DFT results

Compound & Space group & Theory & Unit cell volume (30 atoms) [Å³] \\
\hline
Bi6Se4S2Te3 & Cm, no. 8 & PET-MAD-S 1.6+D3(BJ) (machine-learned potential) & 902.4 \\